[r2SCAN+rVV10] rhombohedral MgTiO3(0001)/cubic Si(111) interface: closest atomic contact across the interface = 1.74 angstrom
[r2SCAN+rVV10] cubic YP(100)/rhombohedral MoS2(0001) interface: closest atomic contact across the interface = 3.39 angstrom, interface dipole potential step ΔV = -0.61 eV
[r2SCAN+rVV10] rutile IrO2(100)/hexagonal NaO(10-10) interface: closest atomic contact across the interface = 1.94 angstrom, interface dipole potential step ΔV = 3.90 eV
[r2SCAN+rVV10] hexagonal Pt2B(10-10)/PbFCl-type NdSF(001) interface: closest atomic contact across the interface = 1.93 angstrom, interface dipole potential step ΔV = 0.64 eV
[r2SCAN+rVV10] orthorhombic Zr3AlN(001)/hexagonal CaP(10-10) interface: closest atomic contact across the interface = 2.40 angstrom, interface dipole potential step ΔV = 1.45 eV
[r2SCAN+rVV10] fcc Cu(100)/tetragonal Si3Ge(110) [diamond structure (100)] interface: closest atomic contact across the interface = 2.32 angstrom, interface dipole potential step ΔV = -0.315 eV
[r2SCAN+rVV10] cubic Laves phase HfMo2(110)/cubic CdS(110) interface: closest atomic contact across the interface = 2.47 angstrom, interface dipole potential step ΔV = -0.201 eV
[r2SCAN+rVV10] orthorhombic Cu3Sn(001)/trigonal SnSe2(0001) interface: closest atomic contact across the interface = 2.58 angstrom, interface dipole potential step ΔV = -0.68 eV